Simulation summary

| compound | space group | method | remark | result |
|---|---|---|---|---|
| C6 Mn3 Tb4 | No. 166 | DFT (PBE) | - | volume of the unit cell (hexagonal axes, 39 atoms) 539.8 Å³; volume per atom 13.84 Å³ |
| Ge2 S8 Si1 Sn1 | No. 3 | r2SCAN meta-GGA | - | volume of the unit cell 298.4 Å³; number of atoms in the cell 12; volume per atom 24.87 Å³ |
| Al1 Ga1 N2 V12 | No. 148 | SevenNet-0 (machine-learned potential) | - | volume of the unit cell (hexagonal axes) 616.6 Å³; number of formula units Z 3; volume per atom 12.85 Å³ |
| Al1 Hf2 | No. 63 | PET-MAD-S 1.6 (machine-learned potential) | - | volume of the unit cell 238.1 Å³; number of formula units Z 4; volume per atom 19.85 Å³ |
| B2 Co1 | No. 59 | SevenNet-l3i5 (machine-learned potential) | doubtful: it relaxed to a cell whose proportions differ from the given one's by over 8% | volume of the unit cell (6 atoms) 46.02 Å³; volume per atom 7.670 Å³ |
| As8 Sc3 Y5 | No. 166 | r2SCAN meta-GGA | - | volume of the unit cell (hexagonal axes) 1113 Å³; number of formula units Z 3; volume per atom 23.19 Å³ |
| As2 Gd1 Y1 | No. 166 | PET-OMat-S (machine-learned potential) | - | volume of the unit cell (hexagonal axes) 302.9 Å³; number of formula units Z 3 |
| NbRe5 | Cmmm | PET-OMAD-S (machine-learned potential) | - | volume of the unit cell (Z = 2) 180.9 Å³; volume per atom 15.08 Å³ |
| HfPbSe3Te | P3m1 | r²SCAN+rVV10 | - | volume of the unit cell (6 atoms) 167.9 Å³ |
| Ba2 Lu1 Nb1 O6 | No. 225 | HSE06 hybrid DFT | - | volume of the unit cell (40 atoms) 587.6 Å³ |
| Ag3 Ga5 La2 | No. 115 | DFT (PBEsol) | - | volume of the unit cell (Z = 1) 201.3 Å³; volume per atom 20.13 Å³ |
| TeMoO6 | P21/m | rev-vdW-DF2 | - | volume of the unit cell (16 atoms) 199.3 Å³ |
| Cu1 Ni1 Sn4 | No. 166 | HSE06 hybrid DFT | - | volume of the unit cell (hexagonal axes, Z = 3) 380.3 Å³ |
| Ca1 Ga1 N1 Si1 | No. 129 | HSE06 hybrid DFT | - | volume of the unit cell 136.0 Å³; number of atoms in the cell 8; volume per atom 17.00 Å³ |
| Cd3 Se1 Te5 Zn3 | No. 156 | DFT (PBEsol) | - | volume of the unit cell (12 atoms) 360.1 Å³ |
| Ti17Ru31Ge16 | I-43m | r2SCAN meta-GGA | - | volume of the unit cell 1769 Å³; number of formula units Z 2 |
| Cl6 Th1 Tl2 | No. 15 | r²SCAN+rVV10 | - | volume of the unit cell 987.8 Å³; number of formula units Z 4; volume per atom 27.44 Å³ |
| Br3 Cl11 Pb7 | No. 6 | r²SCAN+rVV10 | - | volume of the unit cell 576.2 Å³; number of formula units Z 1; volume per atom 27.44 Å³ |
| Al2 Ga1 Yb1 Zn1 | No. 107 | r2SCAN meta-GGA | - | volume of the unit cell 185.7 Å³; number of atoms in the cell 10; volume per atom 18.57 Å³ |
| Ba1 Hg1 Se2 | No. 26 | r2SCAN meta-GGA | - | volume of the unit cell 512.3 Å³; number of atoms in the cell 16; volume per atom 32.02 Å³ |
| NaBiS2 | Fddd | PET-MAD-S 1.6+D3(BJ) (machine-learned potential) | - | volume of the unit cell (32 atoms) 731.3 Å³; volume per atom 22.85 Å³ |
| CdHgZn2S4 | R3m | HSE06 hybrid DFT | - | volume of the unit cell (hexagonal axes) 545.8 Å³; number of atoms in the cell 24; volume per atom 22.74 Å³ |
| S2 Sr1 | No. 140 | HSE06 hybrid DFT | - | volume of the unit cell (Z = 4) 287.6 Å³ |
| K2 O4 Ti1 Zn1 | No. 29 | r2SCAN meta-GGA | - | volume of the unit cell (64 atoms) 1012 Å³ |